Computed values

r²SCAN run on tetragonal Fe4 Ga1 Ti5 in P4/mmm finished: unit cell volume (Z = 1) = 139.3 Å³
GGA-PBEsol run on MgAl2S4 in Fd-3m finished: unit cell volume = 1046 Å³, number of atoms in the cell = 56
r²SCAN run on orthorhombic gadolinium titanate in Cmc21 finished: unit cell volume (44 atoms) = 529.8 Å³, volume per atom = 12.04 Å³
TM run on monoclinic Cl2 F4 Rb2 Zr1 in C2/m finished: unit cell volume = 380.8 Å³, number of atoms in the cell = 18
r²SCAN run on BaAg2GeS4 in I-42m finished: unit cell volume = 379.4 Å³, number of atoms in the cell = 16
r2SCAN+rVV10 run on tetragonal Bi2 I1 O4 Y1 in P4/mmm finished: unit cell volume = 145.4 Å³, number of formula units Z = 1
r2SCAN+U run on rhombohedral Bi2 O4 Sr1 in R-3m finished: unit cell volume (hexagonal axes, Z = 3) = 412.6 Å³
r2SCAN+rVV10 run on monoclinic Fe2 Mn5 S8 in Pm finished: unit cell volume (Z = 1) = 315.5 Å³, volume per atom = 21.03 Å³
r2SCAN+rVV10 run on orthorhombic I3 In1 K2 in Immm finished: unit cell volume (Z = 2) = 509.3 Å³
r²SCAN run on orthorhombic As1 Ga4 Hf4 Lu1 in Pmmn finished: unit cell volume = 386.6 Å³, number of formula units Z = 2
GGA-PBEsol run on tetragonal Au2 Ba2 O1 Sr2 in I4/mmm finished: unit cell volume (Z = 2) = 428.3 Å³
r2SCAN+U run on trigonal Ba3 Ge2 Mn1 O8 in P-3m1 finished: unit cell volume (14 atoms) = 215.2 Å³
r²SCAN run on VSn in P213 finished: unit cell volume (Z = 4) = 141.4 Å³
SevenNet-0 (machine-learned potential) run on monoclinic Ge2 Ni3 Pt1 Si2 in Pm finished: unit cell volume (8 atoms) = 109.7 Å³
SevenNet-0 (machine-learned potential) run on orthorhombic Ca1 O9 Pb3 Sr2 in Cmmm finished: unit cell volume (30 atoms) = 471.3 Å³
GGA-PBEsol run on rhombohedral Ac1 K1 Se1 Te1 in R3m finished: unit cell volume (hexagonal axes) = 439.5 Å³, number of formula units Z = 3